Calculated properties

TiV5C3 (C2/m) by DFT (r2SCAN) -> N_3d(EF) of Ti in states/(eV·Ti atom) 0.56, N_3d(EF) of V in states/(eV·V atom) 0.84, N_2p(EF) of C in states/(eV·C atom) 0.053
Ca9In4 (I4/m), (101) surface plane, 9.8 Å film by hybrid DFT (HSE06) -> computed band gap Eg 0.00 eV
Ce3GaN (Pm-3m) by DFT-PBEsol -> density of states within about 0.4 eV of the Fermi energy 2.637 states/eV per atom, spin polarization near the Fermi level 33.29 %, highest spin magnetic moment among all atomic sites 0.457 μB
P63mc CdBr2(0001) [4H polytype] on P63/mmc MoTe2(0001) by r²SCAN+rVV10 -> W_sep 0.218 J m-2, minimum interfacial distance 3.80 Å, interface dipole potential -0.0389 eV
V2Sn (I4/mmm), (101) surface plane, 12.1 Å film by DFT-PBEsol -> vacuum work function 3.51 eV
Cu2AuF6 (C2/c) by r²SCAN+U -> avg. Bader vol. (Cu) 10.9 Å3, avg. Bader vol. (Au) 19.4 Å3, avg. Bader vol. (F) 14.1 Å3
C2H4AgN5O5 (Cc) by r²SCAN+rVV10 -> energy above the hull (EAH) 408 meV/atom, cohesive energy (E_coh) 4.26 eV/atom, density ρ 2.88 g/cm³
LiB13C2 (Imma), N_C, in the growth that favours it most by r²SCAN with HSE06 band edges -> defect formation energy at the valence band maximum (q = +1) -0.93 eV
Ba3SmInS6 (R-3c) by r²SCAN+rVV10 (remark: 4f levels left out) -> energy above the hull (EAH) 0.0 meV/atom, density ρ 4.90 g/cm³
Bi4(P2Se6)3 (P-1), Sb_Se, site 2i at 0.39 0.83 0.93, in the growth that favours it most by r²SCAN+rVV10 with HSE06 band edges (remark: further charges may be stable) -> defect formation energy at the valence band maximum (q = +3) -0.61 eV, defect formation energy at the valence band maximum (q = +1) 0.48 eV, defect formation energy at the valence band maximum (q = 0) 1.72 eV, defect formation energy at the valence band maximum (q = -1) 2.46 eV
Cs2PaI5Br (I4mm) by r²SCAN+rVV10 -> energy above the hull (EAH) 3 meV/atom, cohesive energy (E_coh) 3.49 eV/atom, density ρ 4.95 g/cm³, ΔEf with SOC -1.574 eV/atom
Na5RhO4 (C2/m) by DFT (r2SCAN) -> effective mass of electrons along the crystallographic b axis 14 m_e, me* at 19° from c 26 m_e
MnGaAlTe4 (Pmn21) by r²SCAN+rVV10 -> cell volume per atom 31.5 Å^3/atom
IrSn2 (Fm-3m) by RPA@r²SCAN -> ΔHf -0.32 eV/atom
m-HfO2, nearest-neighbor La_Hf–Mg_Hf pair by hybrid DFT (HSE06) (remark: the host may rearrange around La_Hf–Mg_Hf(+2)) -> metastable (2+/+) level relative to the valence band maximum 0.45 eV, metastable (2+/+) level's depth below the conduction band minimum 5.24 eV
Nb4AuSnB2 (P-6m2) by DFT (r2SCAN) -> 4d-projected electron count per Nb site in the occupied bands 4.1, centre of gravity of the occupied Nb 4d states with respect to the Fermi energy -2.71 eV, 5d-projected electron count per Au site in the occupied bands 9.5, centre of gravity of the occupied Au 5d states with respect to the Fermi energy -4.85 eV, 5s-projected electron count per Sn site in the occupied bands 1.3, centre of gravity of the occupied Sn 5s states with respect to the Fermi energy -7.93 eV
Fr2CuAgTiSe4 (C222) by HISS+SOC -> min. optical phonon freq. at Γ (imag. as negative) 17.18 1/cm
YScAl2N4 (P2/m), +2.4% biaxial strain in the (001) plane by DFT (r2SCAN) -> longest N bond length in the first coordination shell 2.344 Å, strain component in the direction normal to (001) -0.935 %
SnBr3 (C2/m) by DFT (r2SCAN) -> computed band gap Eg 2.54 eV
AgGaCr4Se8 (F-43m) by DFT (r2SCAN) -> one-dimensional rms displacement of Ag atoms at 298 K 0.112 Å, one-dimensional rms displacement of Ga atoms at 298 K 0.090 Å, one-dimensional rms displacement of Cr atoms at 298 K 0.086 Å, one-dimensional rms displacement of Se atoms at 298 K 0.088 Å
AgZn2GaSe4 (I-42m), V_Zn by r²SCAN with HSE06 band edges -> number of singly occupied orbitals in the +2 charge state 0.00, number of singly occupied orbitals in the 0 charge state 0.00, number of singly occupied orbitals in the -1 charge state 1, number of singly occupied orbitals in the -2 charge state 0.00
La3AlO6 (Cmc2_1) by r²SCAN+rVV10 -> net magnetic moment μ 0.00 Bohr magnetons per atom
CaLaFe2O6 (Pmn2_1) by hybrid DFT (HSE06) -> largest absolute integrated magnetization in any Fe atomic sphere 3.80 μB, largest absolute integrated magnetization in any O atomic sphere 0.14 μB
Sr6Ca2Co3Fe5O24 (P2) by hybrid DFT (HSE06) -> largest absolute integrated magnetization in any Fe atomic sphere 3.46 μB, largest absolute integrated magnetization in any Co atomic sphere 2.64 μB, largest absolute integrated magnetization in any O atomic sphere 0.20 μB
ZrFe4Al8 (I4/mmm), double counting: fixed, bands: r2scan, kelvin: 600 by r²SCAN+DMFT at 600 K with a fixed double counting, paramagnetic -> DMFT-calculated electronic gap of the paramagnet 0.0 eV, maximum single-axis long-lived local moment of the paramagnetic phase from DMFT 0.90 μB, maximum DMFT instantaneous local moment √⟨m_z²⟩ 1.84 μB
Am4NiCu3 (Pm) by DFT (r2SCAN) -> local magnetic moment on Ni -0.27 μB
BiSbSe4 (P-1) by HSE06+D3 -> computed minimum direct band gap 1.278 eV, mh* (harmonic average over directions) 0.753 m_e
Sc2CrMn3 (P6_3/mmc) by DFT (r2SCAN) -> computed band gap Eg 0.00 eV
BaAg2Se2 (P-3m1) by r²SCAN+rVV10 -> effective mass of conduction electrons within the a–b plane 0.15 m_e, electron effective mass along c 0.19 m_e
amorphous Ti61Ta28Nb6Ba5 oxide by r²SCAN+rVV10 (remark: a learned potential made the glass) -> harmonic vibrational heat capacity per unit mass at 500 K 0.541 J/g·K, harmonic vibrational heat capacity per unit mass at 600 K 0.562 J/g·K
ordered W0.25Mo0.75Re (Pm) by DFT (r2SCAN) -> shear modulus 134 GPa, elastic modulus (E) 353 GPa
ZnBeGe2N4 (Pc) by an optimally tuned hybrid (PBE-based, with a spin-orbit correction) -> computed direct–fundamental bandgap difference (optimally tuned hybrid functional) 0.00 eV